Simulation summary

According to PET-MAD, harmonic, on a structure that the potential relaxed and DFT didn't, AlMo<sub>3</sub>O<sub>6</sub> (space group R-3, no. 148) has a ratio of the lowest phonon gap's upper edge to its lower (1 if there is no gap) by a learned potential of 1.03, a zero-point energy by a learned potential of 73.4 meV per atom and a vibrational entropy at 298 K by a learned potential of 156 J/(mol K). At the PET-MAD, harmonic, on a structure that the potential relaxed and DFT didn't level, Ba<sub>2</sub>Mg<sub>3</sub>O<sub>5</sub> (space group Pmmn, no. 59) shows a ratio of the lowest phonon gap's upper edge to its lower (1 if there is no gap) by a learned potential of 1, a zero-point energy by a learned potential of 57.9 meV per atom and a vibrational entropy at 298 K by a learned potential of 218 J/(mol K). At the a learned potential, harmonic, on a structure that the potential relaxed and DFT didn't level, Na<sub>2</sub>BeF<sub>4</sub> (space group Fddd, no. 70) (element: Na) shows a ratio of the lowest phonon gap's upper edge to its lower (1 if there is no gap) by a learned potential of 1.07, a zero-point energy by a learned potential of 61.7 meV per atom, a vibrational entropy at 298 K by a learned potential of 158.2 J/(mol K), a mean frequency of Na's vibrations by a learned potential of 197 cm⁻¹ and a root-mean-square displacement of Na along one axis at 298 K by a learned potential of 0.123 Å. At the a learned potential, harmonic, on a structure that the potential relaxed and DFT didn't level, Ag2HgGeSeS3 (space group Cm) shows a ratio of the lowest phonon gap's upper edge to its lower (1 if there is no gap) by a learned potential of 1.13, a zero-point energy by a learned potential of 31.6 meV per atom and a vibrational entropy at 298 K by a learned potential of 317.6 J/(mol K). According to a learned potential, harmonic, on a structure that the potential relaxed and DFT didn't, Mg<sub>2</sub>HgTe<sub>3</sub> (space group Cc, no. 9) has a ratio of the lowest phonon gap's upper edge to its lower (1 if there is no gap) by a learned potential of 1.73, a zero-point energy by a learned potential of 25.7 meV per atom and a vibrational entropy at 298 K by a learned potential of 255.0 J/(mol K). According to PET-OMat, harmonic, on a structure that the potential relaxed and DFT didn't, BaV<sub>3</sub>NS<sub>4</sub> (space group Pmmn, no. 59) has a ratio of the lowest phonon gap's upper edge to its lower (1 if there is no gap) by a learned potential of 1.73, a zero-point energy by a learned potential of 44.4 meV per atom and a vibrational entropy at 298 K by a learned potential of 251.1 J/(mol K). According to PET-MAD, harmonic, on a structure that the potential relaxed and DFT didn't, Ge<sub>2</sub>SiP<sub>4</sub> (space group Pnma, no. 62) has a ratio of the lowest phonon gap's upper edge to its lower (1 if there is no gap) by a learned potential of 1.25, a zero-point energy by a learned potential of 48.8 meV per atom and a vibrational entropy at 298 K by a learned potential of 174.3 J/(mol K). According to PET-MAD, harmonic, on a structure that the potential relaxed and DFT didn't, Hf3BN5 (space group Pbam) has a ratio of the lowest phonon gap's upper edge to its lower (1 if there is no gap) by a learned potential of 1.2, a zero-point energy by a learned potential of 81.5 meV per atom and a vibrational entropy at 298 K by a learned potential of 158.4 J/(mol K).